Computed values

Crystal & Space group & Method & Result \\
\hline
In$_2$GaPAs$_2$ & P3m1, trigonal & optB88-vdW & volume of the unit cell (6 atoms) 159.0 Å³ \\
3C-SiC & F-43m & DFT (PBEsol) & volume of the unit cell (8 atoms) 83.89 Å³; volume per atom 10.49 Å³ \\